According to DFT-r2SCAN, orthorhombic Lu₂PdSi₃ (C222₁) has a magnetization M of 0.0 μB/atom.
At the DFT-r2SCAN level, orthorhombic PtAg₂Zn₃ (Cmmm) shows an ε″ (interband, 3 eV) of 7.0 and an ε″ (interband, 5 eV) of 4.9.
At the DFT-r2SCAN level, tetragonal SrCaSi₂P₄ (I4̄) (remark: signs depend on the cell's orientation) shows an ionic contribution to the electro-optic coefficient r63 of -3.15 pm/V, an ionic contribution to the electro-optic coefficient r41 of -0.28 pm/V, an ionic contribution to the electro-optic coefficient r13 of 0.94 pm/V and an ionic contribution to the electro-optic coefficient r51 of 0.07 pm/V.
According to r2SCAN+U, tetragonal Ba₂CoSi₂O₇ has a slope of E_g versus pressure of 24.3 meV/GPa, a calculated band-gap deformation potential dE_g/d ln V of -2.25 eV, a relative change in magnetic moment per unit volumetric strain, (dM/M)/(dV/V) of 0.02 and a bulk modulus −V(∂P/∂V) of 92.6 GPa.
According to DFT-r2SCAN, cation-ordered wurtzite Zn₃WN₄ has a modulus of elasticity in shear of 66.6 GPa, an E of 176 GPa, a Poisson's ratio (μ) of 0.32, a crystal density of 7.43 g/cc, a bulk modulus −V(∂P/∂V) of 162 GPa and an A_U of 0.08.
At the r2SCAN with the coupling to phonons level, alpha-V₃S shows a linear specific heat coefficient γ_el (r2SCAN, incl. any SOC correction) of 11.86 mJ/(mol K²).
At the r2SCAN+rVV10 level, Si2PoSe3 (Cm) shows a formation energy from the elements of -0.3 eV per atom.
According to DFT-r2SCAN, Ge5Si11 (Cm) has a C11 of 186 GPa, a C12 of 28.7 GPa, a C13 of 52.5 GPa, a C22 of 185 GPa, a C23 of 54.7 GPa and a C33 of 160 GPa.
At the DFT-r2SCAN level, the 119Sn Mössbauer spectrum of Sr6Rh2Sn (Immm) shows a site-averaged isomer shift δ_IS (CaSnO₃ or SnO₂ reference) of 1.95 mm/s.
According to r2SCAN+U, Ce2AlVO6 (P21/c) has an electron mass 15° off the c-axis of 3.9 mₑ, an electron mass in a direction 15° away from the perpendicular to the b–c plane of 7.8 mₑ and an electron effective mass along b of 12 mₑ.
At the r2SCAN with HSE06 band edges level, N_Se in orthorhombic CuGaSeS (I2₁2₁2₁) (Δμ at the growth limit of lowest defect ΔH_f) shows a formation energy at the VBM for charge state 0 of 2.61 eV and a formation energy at the VBM for charge state -1 of 2.67 eV.
According to DFT-r2SCAN, tetragonal La₂Rh₄Ge₃P (P4̄m2) has a formation energy from the elements of -1.0 eV per atom.
According to DFT-HSE06, AgCrF6 (P-1) has a calculated E_gap of 2.4 eV.
At the DFT-r2SCAN level, tetragonal Co₈Ir₂Pd₉Sn (P4/mmm) shows a crystal density of 11.74 g/cc, an energy relative to competing phases of 27 meV per atom, a cohesive energy of 4.70 eV per atom and a DOS at the Fermi level of 0.67 per eV per atom.
At the DFT-r2SCAN level, MgRu2ZnGa2 (P-3m1) shows an average volume per atom of 14 Å^3/atom.
At the DFT-r2SCAN level, triclinic Gd₄Zr₃O₁₂ (P1̄) shows an O 2p orbital occupancy per atom of 4.9 and a centre of gravity of the occupied O 2p states with respect to the top of the valence band of -1.94 eV.